- ZnRu3Mn3P4(0001) slab [#187], outermost layer Mn3ZnP, subsurface Ru3P3: r²SCAN work function 3.91 eV
- cryolite-type YNa3Cl6: r²SCAN+rVV10 calculated least direct gap 5.74 eV